Simulation summary

## BaYCuTe3 in Cmcm
r2SCAN + spin-orbit coupling results
remark: The undoped crystal's own electrons and holes change the coefficient by 10 μV/K or more up to 10¹⁸ per cm³ at 600 K and up to 10¹⁹ at 900 K, and the second set's often at heavier doping and lower temperature too. Those values hang on the gap, and on giving electrons and holes the same relaxation time. r2SCAN usually makes a gap too narrow. HSE06 gives these bands a gap of 0.90 eV
thermopower of the undoped material at room temperature assuming DOS-proportional scattering: 330 μV K⁻¹
thermopower of the undoped material at 600 K assuming DOS-proportional scattering: 40 μV K⁻¹
thermopower of the undoped material at 900 K assuming DOS-proportional scattering: -47 μV K⁻¹

## ZnGeAsP in Cc
HSE06 + spin-orbit coupling results
thermopower of the undoped material at 900 K assuming DOS-proportional scattering: -31 μV K⁻¹

## BaTe2 in Pnma
r2SCAN + spin-orbit coupling results
remark: The undoped crystal's own electrons and holes change the coefficient by 10 μV/K or more up to 10¹⁸ per cm³ at 600 K and up to 10¹⁹ at 900 K, and the second set's often at heavier doping and lower temperature too. Those values, of which some even have their sign reversed, hang on the gap, and on giving electrons and holes the same relaxation time. r2SCAN usually makes a gap too narrow. HSE06 gives these bands a gap of 0.76 eV
thermopower of the undoped material at room temperature assuming DOS-proportional scattering: -410 μV K⁻¹
thermopower of the undoped material at 600 K assuming DOS-proportional scattering: -282 μV K⁻¹
thermopower of the undoped material at 900 K assuming DOS-proportional scattering: -223 μV K⁻¹

## AgIn5Se8 in P-42m
r2SCAN + spin-orbit coupling results
remark: The undoped crystal's own electrons and holes change the coefficient by 10 μV/K or more up to 10¹⁸ per cm³ at 600 K and up to 10¹⁹ at 900 K, and the second set's often at heavier doping and lower temperature too. Those values, of which some even have their sign reversed, hang on the gap, and on giving electrons and holes the same relaxation time. r2SCAN usually makes a gap too narrow. HSE06 gives these bands a gap of 1.18 eV
thermopower of the undoped material at 600 K assuming DOS-proportional scattering: -487 μV K⁻¹
thermopower of the undoped material at 900 K assuming DOS-proportional scattering: -308 μV K⁻¹